Calculated properties

With r2SCAN, we obtain for Mn3Al (space group #225) a net spin moment of 0.9 μB/atom.
With r2SCAN, we obtain for ScPt4Zn3 (space group I4/mmm) (remark: metallic, and in good metals electrons carry most of the heat) a B/G ratio of 2.53, a longitudinal elastic wave velocity (v_l) of 4.46 km s⁻¹, a sound velocity v_T (shear mode) of 2.27 km s⁻¹, a v_m of 2.54 km s⁻¹, a Debye temperature (Θ_D) of 308 K and a minimum lattice thermal conductivity of 0.83 W/m-K.
Calculations on rhombohedral ZnPdF6 (01-12) on an orthorhombic YScO3 (110) substrate with r2SCAN+rVV10 yield a W_sep of 1.70 J m-2, a shortest nearest-neighbor distance across the interface of 1.95 Å and an interface dipole potential step ΔV of 2.95 eV.
Calculations on MgBeSi2P4 (space group I-4) with r2SCAN yield a phonon cutoff frequency of 543 cm⁻¹, a highest LO phonon frequency at Γ of 543 cm⁻¹, a centroid of the phonon DOS of 331 cm⁻¹, a Debye temperature Θ_D based on the mean phonon frequency ⟨ω⟩ of 635 K, a largest phonon DOS gap of 0 cm⁻¹ and a zero-point energy (ZPE) of 61.5 meV per atom.
Calculations on MnNi3Ga (space group #71) with r2SCAN yield a calculated E_g of 0.0 eV.
Calculations on a (001) slab of NiBi2O6 (space group #136) (14.7 Å film) with LDA yield a density of electronic states g(E) within roughly 0.2 eV on either side of the Fermi level of 0.495 states/eV per atom, a spin polarization near the Fermi level of -14.35 % and a largest atomic spin magnetic moment of 0.414 Bohr magnetons.
Calculations on a (100) slab of MgZn2O3 (space group #44) (top layer MgZn2O3, then MgZn2O3, from the bulk band edges) with r2SCAN yield a surface IP of 5.9 eV.
Calculations on a (100) slab of SrMoNiP2 (space group #119) (5.8 Å film) with HISS (remark: doubtful: a missing or small moment may come from starting with too little spin, or none) yield a density of electronic states g(E) within roughly 0.2 eV on either side of the Fermi level of 0.269 states/eV per atom.